SiSSe (space group P21/c, no. 14) | LDA | calculated lowest direct band-gap energy E_dir 2.485 eV
Ni3Cs4F10 (space group Cmce, no. 64) | r2SCAN+U | vibrational free energy at 50 K 38 meV/atom | vibrational free energy at 100 K 34 meV/atom | vibrational free energy at 200 K 15 meV/atom | vibrational free energy at 298 K -13 meV/atom | vibrational free energy at 600 K -142 meV/atom | vibrational free energy at 1000 K -371 meV/atom
MnNbP2O6 (space group P1) | r2SCAN+U+rVV10 | maximum local magnetic moment 4.23 μB | μ0M 0.00 T | E(lowest non-FM order) − E(FM) -2 meV per magnetic atom
Mo2Cr3O12 (space group Cm, no. 8) | r2SCAN+U | formation enthalpy -1.84 eV atom⁻¹
InZnYCa (space group P4mm, no. 99) | r²SCAN | net magnetic moment μ 0.05 μB/atom
MgPd9Cu2 (space group P4/mmm), Ag substituting for Cu, 1 in 8 | MS1 (remark: doubtful: it includes the strain energy of another functional's geometry) | substitutional energy 0.28 eV
InScCO (space group R-3m, no. 166) | r²SCAN | average volume per atom 13.9 Å³/atom
Be2SrN2 (space group I4/mcm, no. 140), Si_N | HSE06 | (1-/0) charge transition level above the VBM 2.29 eV | (1-/0) charge transition level below the CBM 0.78 eV
two-layer pseudowollastonite (CaSiO3) (space group C2/c, no. 15), C_O, site 8f at 0.11 0.31 0.75, in the growth that favours it most | r2SCAN with HSE06 band edges (remark: further charges may be stable) | defect formation energy E^f for a mid-gap Fermi level 4.01 eV
Mo3Nb5 (space group P4/mmm, no. 123) | r²SCAN | shear modulus μ 61.0 GPa | modulus of elasticity 167 GPa | Poisson coefficient 0.37 | D_calc 9.17 g/cm3 | bulk modulus 208 GPa | AU 1.5
In3CdNa3Br8 (space group R-3m, no. 166) | r2SCAN + spin-orbit coupling | valence-band spin splitting Δv 0.00 meV | coefficient α of the SOC-induced valence-band spin splitting 0.00 eV Å | conduction-band spin splitting 0.00 meV | spin-splitting parameter α of the conduction band 0.00 eV Å
FeY4As4O (space group I4mm, no. 107) | r2SCAN+rVV10 | D_calc 5.48 g/cm3 | ΔE vs. competing phases 107 meV/atom | cohesive energy 5.53 eV atom⁻¹ | D(EF) 0.30 per eV per atom
Ir2SiO5 (space group P-1, no. 2) | HSE06 | calculated smallest direct band-gap energy Eg,dir 2.55 eV | calculated electronic band gap Eg with SOC included 2.54 eV | D_calc 9.42 g/cm3 | ΔE vs. competing phases 260 meV/atom
glassy Ga0.63Zn0.32Sn0.05O1.365 | r2SCAN+rVV10 (remark: a learned potential made the glass) | electronic contribution to the dielectric constant 3.70 | static dielectric constant κ 11.6
Sn4Ga8Mg4AsN15 (space group Cm, no. 8) | r2SCANh | formation enthalpy -0.46 eV atom⁻¹
In5PAs4 (space group Imm2), (100) surface, 6.4 Å film | MS0 | calculated lowest direct band-gap energy E_dir 0.901 eV
ZnRu6Ti5 (space group Immm, no. 71) | r²SCAN | nearest-neighbour bond length d(Ti–Ru) 2.58 Å | nearest-neighbour bond length d(Ru–Zn) 2.67 Å
InGaZnO4 (space group P2/m), Al on Ga's site next to a vacancy of In, an ordered alloy | HSE06 (remark: the host may rearrange around Al_Ga–v_In(0); Al_Ga–v_In(-2) can rearrange into a lower defect; Al_Ga–v_In can rearrange into a lower defect) | (2-/0) charge transition level above the VBM 1.40 eV | (2-/0) charge transition level below the CBM 1.59 eV
Ni9MoTi2 (space group P4/mmm, no. 123) | r²SCAN | average interband ε₂ between 800 and 2500 nm 38
Sn3AgBa (112) surface (space group I4mm, no. 107), outermost layer Sn, subsurface BaSn2 | r²SCAN | work function Φ 3.82 eV
Ba2PtGa5 (space group Cmcm) | r²SCAN | Bader partial charge averaged over Ba sites 1.23 e | Bader partial charge averaged over Pt sites -1.27 e | Bader partial charge averaged over Ga sites -0.24 e
SnBaN2 (space group I-42d, no. 122) | r²SCAN | elastic modulus c11 196 GPa | elastic modulus c12 64.0 GPa | elastic modulus c13 67.6 GPa | elastic modulus c33 82.2 GPa | elastic modulus c44 45.2 GPa | elastic modulus c66 16.5 GPa
crystalline Mo3W/amorphous Al2O3 interface, interfacial oxygen 2 nm⁻² | r²SCAN (remark: a learned potential made the glass) | electrode work function (WF) after interface cleavage 4.768 eV | work per unit area to separate the interface without relaxation 2.048 J m-2
GaZn3Ir2Fe4Ru2Ti4 (space group Fmm2, no. 42) | PBEsol+DMFT | maximum PM-phase persistent d-shell moment 1.286 μB | largest instantaneous d-shell magnetic moment 2.078 μB | QP mass enhancement 1.939
PdBa5O (space group C2/c, no. 15) | r²SCAN | electric field gradient (EFG) Vzz at oxygen nuclei 0.53 ×10²¹ V/m² | ηQ(O) 0.61 | magnitude of the O quadrupole coupling constant 0.329 MHz | highest nuclear quadrupole resonance frequency of oxygen 0.093 MHz
γ′-Fe4N (space group Pm-3m) | r²SCAN | absorptive part of the interband relative permittivity at 3 eV 13 | absorptive part of the interband relative permittivity at 5 eV 6.8
CrFeF6 (space group R-3, no. 148) | r2SCAN + spin-orbit coupling | Cr orbital magnetic moment (spin quantization axis along c) -0.029 μB | mL(Cr) with spins along the a direction -0.030 μB
MnF4 (space group P21/c, no. 14) | r2SCAN+U+rVV10 | DOS effective mass m*_DOS (holes) 24 mₑ | Nv at 300 K 3e+21 cm^-3 | E(VB) − E(VB−1) in the spin channel of the valence-band maximum 0.00 eV
Mn6Li5O12 (space group P1, no. 1) | r2SCAN+U | number of 3d electrons per manganese atom in filled states 4.9 | normalized first moment of the occupied Mn 3d projected density of states about the VBM -3.87 eV | number of 2p electrons per oxygen atom in filled states 5.1 | normalized first moment of the occupied O 2p projected density of states about the VBM -3.55 eV
Os4CaSi2 (space group Cmmm, no. 65) | r²SCAN | DOS(EF) (with SOC) 0.17 per eV per atom | atomisation energy per atom including spin-orbit effects 6.51 eV atom⁻¹
MgZn2SeO6 (space group C2/c) | r2SCAN shifted to the HSE06 gap | long-wavelength refractive index 1.91 | high-frequency dielectric constant 3.64 | refractive index at 589 nm 1.95 | long-wavelength birefringence 0.008 | refractive-index anisotropy at 589 nm 0.007 | Abbe number Vd 27
AsSe2 (space group C2, no. 5), Cl_Se, site 4c at 0.17 0.79 0.85 | r2SCAN+rVV10 with HSE06 band edges | E_ZPL (hole capture, initial charge 0) 0.97 eV | lattice reorganization energy λ (h⁺ capture, initial q = 0) 0.66 eV | average phonon energy for hole capture in charge state 0 11 meV | Huang–Rhys factor (lower bound) for hole capture in the 0 charge state 59.3 | classical barrier height Eb for nonradiative h⁺ capture at q = 0 0.04 eV